Calculated properties

compound; space group; system; method; remark; result
C10H9N3O3; #2; -; r2SCAN+rVV10; -; energy spacing of the two uppermost valence bands 0.02 eV
film of tetragonal ZnGa2Se4(100) on cubic Ge(100); -; -; r2SCAN+rVV10; -; "work of separation W_sep 1.02 J/m^2; shortest nearest-neighbour distance across the interface 2.38 Å; interfacial dipole 1.06 eV"
Rh8SnGe2; #71; -; r²SCAN; -; volume 14.7 Å^3/atom
TaNbSe4; #187; -; r2SCAN+rVV10; -; "imaginary part of the dielectric constant due to interband transitions at 3 eV 7.9; imaginary part of the dielectric constant due to interband transitions at 5 eV 11"
orthorhombic Ag3AsS4(010) with a face-centered cubic Pt(111) overlayer; -; -; r2SCAN+rVV10 with HSE06 band edges; this method failed a lab check: a barrier's change between two metals on one substrate; "n-type barrier height 0.512 eV; p-type barrier height 1.08 eV"
P4/nmm SrHBr(001) on F-43m InP(100); -; -; r2SCAN+rVV10; -; "work of separation W_sep 0.469 J/m^2; shortest nearest-neighbour distance across the interface 3.03 Å; interfacial dipole -0.208 eV"
poitevinite (CuSO4·H2O); -; -; r2SCAN+rVV10; -; "ΔE_hull 0.0 meV atom⁻¹; cohesion energy 4.13 eV/atom; crystallographic density D_x 3.42 g/cm3"
InAlSb2; #115; Cr_In, defect formation energy minimized over growth conditions; r2SCAN+rVV10 with HSE06 band edges; -; midgap formation energy 1.27 eV
C13H9N5Cl2; #2; -; HSE06; -; calculated energy band gap 4.16 eV
Hg3BeS4; #121; -; r²SCAN; -; "ε_∞ 7.92; lowest zone-center optical phonon frequency 28 cm^-1; highest Γ-point phonon frequency including LO–TO splitting 510 cm^-1; mean wavenumber of the polar vibrational modes 65 cm^-1"
SiGeO4; #82; -; SevenNet-l3i5 (machine-learned potential); -; volume 16.0 Å^3/atom
CH3N5; #19; -; r2SCAN+rVV10; -; "C-site V_zz -1.54 ×10²¹ V/m²; asymmetry parameter of the electric field gradient at C 0.91"
Ru2TiGa; #123; 99Ru Mössbauer spectrum; r²SCAN; -; "Ru isomer shift δ (vs. Ru metal) -0.33 mm/s; Ru quadrupole coupling constant -0.39 mm/s; Ru-site V_zz -5.08 ×10²¹ V/m²; asymmetry parameter of the electric field gradient at Ru 0.28"
Ca2MgPAs; #36; -; r²SCAN; -; static dielectric constant κ 14.5
K5PtAuO2; P4/mmm; -; revTPSS; -; E_f -0.63 eV/atom
Ag3ZnIn8; #221; -; r²SCAN; -; incompressibility 53 GPa
DyRhIn; #189; -; r²SCAN; -; "In-site V_zz -2.48 ×10²¹ V/m²; asymmetry parameter of the electric field gradient at In 0.47; In NQCC (absolute value) 46.3 MHz; max. NQR freq. (In) 7.58 MHz"
La2Nb2O5S2; #139; -; r²SCAN; -; E_f -2.88 eV/atom
La3FeSiS7; #173; -; r²SCAN; -; "mean net atomic charge of La from Bader analysis 1.92 e; mean net atomic charge of Fe from Bader analysis 0.78 e; mean net atomic charge of Si from Bader analysis 2.71 e; mean net atomic charge of S from Bader analysis -1.32 e"
YScRh4Ga2; #123; -; r²SCAN; -; "yttrium 4d occupation number per atom 2.2; DOS-weighted average of E − E_F over occupied Y 4d states -3.31 eV; scandium 3d occupation number per atom 1.8; DOS-weighted average of E − E_F over occupied Sc 3d states -2.94 eV; rhodium 4d occupation number per atom 8.4; DOS-weighted average of E − E_F over occupied Rh 4d states -2.85 eV"
Eu4AsS3; #139; -; HSE06; -; calculated band gap in one spin channel 1.63 eV
CuMnSe2; #111; -; r²SCAN; -; "magnetization 0.52 T; spin polarisation P(E_F) 100 %"
GeSi6C; #156; -; AM05; -; calculated energy band gap 0.00 eV
Cd3BeSe4; #215; V_Be, defect formation energy minimized over growth conditions; r2SCAN+rVV10 with HSE06 band edges; -; midgap formation energy 1.24 eV